Computed values

formula, symmetry, system, theory, remark, result
tetragonal In2Cu4MgSc, #123, -, r²SCAN, -, intensity reflection coefficient at 450 nm 48 %; intensity reflection coefficient at 550 nm 61 %; intensity reflection coefficient at 633 nm 64 %; intensity reflection coefficient at 650 nm 64 %
Y5Ru2, C2/c, -, r²SCAN, -, elastic stiffness C46 -1.7 GPa
monoclinic GaMn8Ti3, #8, -, r²SCAN, -, elastic stiffness C44 65.1 GPa; elastic stiffness C55 67.0 GPa; elastic stiffness C66 78.8 GPa; elastic stiffness C15 -3.0 GPa; elastic stiffness C25 0.4 GPa; elastic stiffness C35 2.9 GPa
monoclinic Bi2La4PTe, #10, -, r2SCAN+rVV10, -, modulus of rigidity 34.5 GPa; tensile modulus 87.1 GPa; Poisson's coefficient ν 0.26; density 7.05 g/cm^3; bulk modulus of elasticity 61.0 GPa; universal elastic anisotropy index 1.6
MgZr3Ti2, P4/mmm, "(110) surface, 4.3 Å film", LDA, -, vacuum work function 3.22 eV
orthorhombic Al2InN3, #36, Ru incorporated on the In sublattice (Ru_In), the study of a defect in HSE06 (with r2SCAN's lattice and size correction), -, "donor ionisation energy E_C − E_D calculated with HSE06 1.24 eV; defect acceptor ionization energy E_A − E_V calculated with HSE06 2.96 eV; HSE06 trap depth of the deepest defect level, relative to the nearest band edge 1.24 eV"
tetragonal GaSr2O3Cl, #129, -, r²SCAN, -, electron effective mass in the ab plane 0.31 mₑ; m_e* along c 1.6 mₑ
tetragonal TiCaO3 perovskite, -, "+1.5% uniaxial strain along [110], other dimensions held", MACE-MPA-0 (machine-learned potential), without LO-TO splitting, top zone-centre optical mode 803 1/cm